Crystal	Symmetry	Case	Theory	Remark	Result
orthorhombic KTlRb2H4	Cmmm, No. 65	-	HSE06+BSE	-	lowest direct exciton binding energy 0.753 eV
tetragonal zinc dibromide	I4_1/acd, No. 142	Br–Zn exchange defect, charge: 0	r2SCAN+rVV10	ends as another defect, in which an exchanged atom lies far from the site that it was given	ΔE for site exchange of a nearby atom pair 4.83 eV
trigonal SnAlSbO6	P-31c, No. 163	Sb-on-Sn antisite	DD-RSH-CAM	further charges may be stable	transition level (+1/-1) above Ev 4.56 eV; transition level (+1/-1) below Ec 0.42 eV
2H-tantalum ditelluride	-	-	r2SCAN+rVV10	-	formation energy -0.39 eV per atom
orthorhombic antimony(III) selenide	-	Se-on-Sb antisite, 4c site (0.03, 0.25, 0.17), most favorable growth conditions for this defect	r2SCAN+rVV10 with HSE06 band edges	further charges may be stable	defect formation energy at the valence band maximum (q = +1) 0.34 eV; defect formation energy at the valence band maximum (q = 0) 0.88 eV; defect formation energy at the valence band maximum (q = -1) 1.32 eV
monoclinic Ag2PdMg8	C2/m, No. 12	-	DFT (r2SCAN)	-	4d-projected electron count per Pd site in the occupied bands 9.7; Pd 4d-band center vs. EF (occupied states) -3.26 eV; 4d-projected electron count per Ag site in the occupied bands 9.9; Ag 4d-band center vs. EF (occupied states) -5.45 eV
monoclinic GaAuNi	C2/m, No. 12	-	DFT (r2SCAN)	-	N(EF) 0.33 per eV per atom
HfN(100)/single-layer MoSSe (S side down) contact	-	-	r2SCAN+rVV10	-	unrelaxed work of adhesion 1.61 J/m²; interface distance d 2.76 Å; work function Φ of the contact 2.25 eV; vacuum level shift on adding the 2D layer 1.86 eV
Au4SnP10	R3m	-	hybrid DFT (HSE06)	-	calculated band gap in the presence of spin-orbit coupling 0.00 eV
trigonal Zn6MnHf2	P-3m1, No. 164	-	DFT (r2SCAN)	-	largest spin magnetic moment in an atom-centered sphere 3.47 Bohr magnetons
tetragonal InScBa	P4/nmm, No. 129	-	DFT (r2SCAN)	-	5p-projected electron count per Ba site in the occupied bands 6.0; Ba 5p-band center vs. EF (occupied states) -14.06 eV; 3d-projected electron count per Sc site in the occupied bands 1.6; Sc 3d-band center vs. EF (occupied states) -0.88 eV; 5s-projected electron count per In site in the occupied bands 1.4; In 5s-band center vs. EF (occupied states) -5.13 eV
Nb2Te3S	P3m1	-	r2SCAN+rVV10	-	formation energy -0.69 eV per atom
monoclinic Th5LaCs2O11N	Pm, No. 6	-	hybrid DFT (HSE06)	-	calculated VBM–CBM gap 2.81 eV
trigonal MoW2Te4S2	P3m1, No. 156	-	r2SCAN+rVV10	-	ωp 0.44 eV; RMS Fermi velocity 1.80 ×10⁵ m/s; ρ·λ 535 ×10⁻¹⁶ Ω m²; minimum unscreened plasma frequency 0.01 eV; ωp,max 0.54 eV; best-axis ρλ 357 ×10⁻¹⁶ Ω m²
rhombohedral AlCdSbTe	R3m, No. 160	CB electrons	r2SCAN + spin-orbit coupling	-	Seebeck coefficient S at T = 900 K and doping concentration 1e+18 cm⁻³ -528 μV K⁻¹; Seebeck coefficient S at T = 900 K and doping concentration 1e+19 cm⁻³ -350 μV K⁻¹; Seebeck coefficient S at T = 900 K and doping concentration 1e+20 cm⁻³ -223 μV K⁻¹; Seebeck coefficient S at T = 900 K and doping concentration 1e+21 cm⁻³ -116 μV K⁻¹
tetragonal NbTaSr2N2O4	I4, No. 79	-	DFT (PBEsol)	-	formation energy -2.45 eV per atom
tetragonal Ga3AgY	I4mm, No. 107	-	DFT (r2SCAN)	-	electric field gradient Vzz at Y 4.84 ×10²¹ V/m²; quadrupole asymmetry parameter for yttrium 0.00; electric field gradient Vzz at Ag -4.58 ×10²¹ V/m²; quadrupole asymmetry parameter for silver 0.00
monoclinic C5H6BiCl4N	Cc, No. 9	hole transport	r2SCAN + spin-orbit coupling	-	Seebeck coefficient S at T = 900 K and doping concentration 1e+18 cm⁻³ 732 μV K⁻¹; Seebeck coefficient S at T = 900 K and doping concentration 1e+19 cm⁻³ 534 μV K⁻¹; Seebeck coefficient S at T = 900 K and doping concentration 1e+20 cm⁻³ 336 μV K⁻¹; Seebeck coefficient S at T = 900 K and doping concentration 1e+21 cm⁻³ 141 μV K⁻¹
Pnma SrHfO3(010) on Fm-3m Ir(100)	-	-	r2SCAN+rVV10	an idealized interface; this method failed its lab check	inverse interface capacitance with both electronic and lattice screening 0.5 m²/F; relaxed-ion EOT penalty 0.2 Å
Zr3Cd2B4	P-3m1	-	DFT (r2SCAN)	-	G 89 GPa; Young's modulus 220 GPa
monoclinic NpMnTlS4	P2_1/m, No. 11	-	DFT (r2SCAN)	-	Tl-6s N(EF) per eV per Tl atom 0.019; Tl-6p N(EF) per eV per Tl atom 0.017; Mn-3d N(EF) per eV per Mn atom 0.14; Np-6d N(EF) per eV per Np atom 0.038; Np-5f N(EF) per eV per Np atom 0.43; S-3p N(EF) per eV per S atom 0.11
monoclinic Ta2CuTe4	Pm, No. 6	-	DFT (r2SCAN)	-	ħω_p (intraband, unscreened) 2.26 eV; minimum Drude plasma frequency over polarization directions 1.54 eV; lowest volume plasmon energy Ep 18.31 eV; solar absorptance αs (opaque) 61 %; visible transmittance T_vis at a film thickness of 10 nm 44 %; width of the photon-energy range with hyperbolic dispersion 0.00 eV
CoN2F2	P-3m1	-	r2SCAN+rVV10	-	average Bader charge of Co 1.52 e; average Bader charge of N 0.00 e; average Bader charge of F -0.76 e
orthorhombic Fe3MnB2	Fmm2, No. 42	double counting: fixed, bands: pbesol, kelvin: 600	PBEsol+DMFT at 600 K with a fixed double counting	-	magnetic-ion PDOS normalized to the total DOS at the poorer DMFT gap edge (0 when the gap is absent or determined by a wide band) 0.00 %
hexagonal Au2Pd3Ac	P6/mmm, No. 191	-	DFT (r2SCAN)	-	reflectivity (450 nm) 53 %; reflectivity (550 nm) 56 %; reflectivity (633 nm) 57 %; reflectivity (650 nm) 57 %
orthorhombic Sn2Pb2Se3Te	Pmmm, No. 47	substitutional Bi on the Sn site, 1-in-8 replacement	DFT (r2SCAN)	-	unit cell dimension a 4.368 Å; cell parameter along the b axis 6.222 Å; cell parameter along the c axis 8.819 Å; average bond length at the dopant site (6 nearest neighbors) 3.102 Å; relative change in mean atomic volume 0.797 %
triclinic C7H7Ag2BrO8S	P-1, No. 2	-	hybrid DFT (HSE06)	-	calculated minimum vertical gap between the valence and conduction bands 3.57 eV; calculated band gap in the presence of spin-orbit coupling 3.50 eV
tetragonal Zn4CuPt3La2	P-4m2, No. 115	-	DFT (r2SCAN)	-	mass per unit volume 10.4 g/cm^3
orthorhombic AgO2F	C222_1, No. 20	-	DFT (r2SCAN)	-	Bader volume averaged over Ag sites 18.1 Å^3; Bader volume averaged over O sites 13.1 Å^3; Bader volume averaged over F sites 13.6 Å^3
NiGa	P6/mmm	double counting: fixed, bands: r2scan, kelvin: 600	r2SCAN+DMFT at 600 K with a fixed double counting, paramagnetic	-	paramagnetic DMFT band gap 0.0 eV; DMFT mass enhancement 1.23; Sommerfeld constant per formula unit calculated within DMFT 2.1 mJ/(mol K²); maximum single-axis long-lived local moment of the paramagnetic phase from DMFT 0.05 Bohr magnetons; maximum instantaneous local moment along a single axis (DMFT) 1.00 Bohr magnetons
orthorhombic ZnY2Sb	Amm2, No. 38	-	r2SCAN+rVV10	-	worst-axis resistivity scaling figure of merit ρ0 × λ 38.2 ×10⁻¹⁶ Ω m²
orthorhombic Cd3SeTe2	Imm2, No. 44	-	DFT (PBEsol)	-	lowest zone-center optical phonon frequency (negative if imaginary) 35.05 cm^-1; direction-averaged lattice contribution to the thermal conductivity at 300 K 4.848 W/mK; isotropic average of the lattice thermal conductivity tensor at 300 K in the absence of isotopic disorder 4.905 W/mK